Simulation summary

Calculations on orthorhombic Ni₁₄PtZn in No. 38 with r²SCAN+SOC yield a Pt orbital moment for magnetization along the c axis of 0.050 μ_B and an orbital moment per Pt atom (M ∥ a) of 0.048 μ_B. Calculations on tetragonal Ca₂NiRh₄As₃ in No. 115 with r²SCAN+SOC yield a Ni orbital moment for magnetization along the c axis of 0.048 μ_B and an orbital moment per Ni atom (M ∥ a) of 0.072 μ_B. Calculations on tetragonal NiPd₃Pt₁₂ in No. 123 with r²SCAN+SOC yield a Ni orbital moment for magnetization along the c axis of -0.018 μ_B and an orbital moment per Ni atom (M ∥ a) of -0.033 μ_B. With r²SCAN+SOC, we obtain for V2MoRh in Cmcm a V orbital magnetic moment (spin quantization axis along b) of -0.004 μ_B, a Rh orbital magnetic moment (spin quantization axis along b) of -0.006 μ_B, an orbital moment per V atom (M ∥ a) of -0.002 μ_B and an orbital moment per Rh atom (M ∥ a) of 0.000 μ_B. With r²SCAN+SOC, we obtain for orthorhombic Y₄CoCu₃ in No. 25 an orbital moment per Co atom (M ∥ a) of 0.056 μ_B and a Co orbital moment for magnetization along the c axis of 0.065 μ_B. Calculations on cubic Laves phase TiCo₂ with r²SCAN+SOC yield an orbital moment per Ti atom (M ∥ a) of -0.028 μ_B and an orbital moment per Co atom (M ∥ a) of 0.070 μ_B. Calculations on orthorhombic KCeNiS₃ in No. 63 with r²SCAN+SOC yield a Ce orbital moment for magnetization along the c axis of -0.110 μ_B, a Ni orbital moment for magnetization along the c axis of 0.092 μ_B, an orbital moment per Ce atom (M ∥ a) of -0.113 μ_B and an orbital moment per Ni atom (M ∥ a) of 0.065 μ_B. With r²SCAN+SOC, we obtain for cubic MnTi₄Se₈ in No. 216 an orbital moment per Ti atom (M ∥ a) of -0.009 μ_B and a Ti orbital magnetic moment (spin quantization axis along b) of -0.011 μ_B. Calculations on tetragonal FeNiPt₆ in No. 123 with r²SCAN+SOC yield a Fe orbital moment for magnetization along the c axis of 0.083 μ_B, a Ni orbital moment for magnetization along the c axis of 0.049 μ_B, an orbital moment per Fe atom (M ∥ a) of 0.057 μ_B and an orbital moment per Ni atom (M ∥ a) of 0.018 μ_B. With r²SCAN+SOC, we obtain for monoclinic Na₃Mg₂RhO₆ in No. 12 a Rh orbital magnetic moment (spin quantization axis along b) of 0.149 μ_B. With r²SCAN+SOC, we obtain for tetragonal VFe₃Ni₄ in No. 139 a V orbital moment for magnetization along the c axis of -0.017 μ_B, a Ni orbital moment for magnetization along the c axis of 0.030 μ_B, an orbital moment per V atom (M ∥ a) of -0.012 μ_B and an orbital moment per Ni atom (M ∥ a) of 0.030 μ_B. With r²SCAN+SOC, we obtain for tetragonal Zr₂CrPt in No. 123 a Zr orbital moment for magnetization along the c axis of -0.003 μ_B, a Cr orbital moment for magnetization along the c axis of -0.014 μ_B and a Pt orbital moment for magnetization along the c axis of -0.003 μ_B.